| compound | space group | method | hole Fröhlich coupling constant | hole polaron binding energy [meV] | polaron mass for holes [m0] | mean polar LO phonon energy [meV] |
|---|---|---|---|---|---|---|
| I₂NbO | C2, monoclinic | r2SCAN+rVV10 and r2SCAN | 2.27 | 121 | 4.3 | 47 |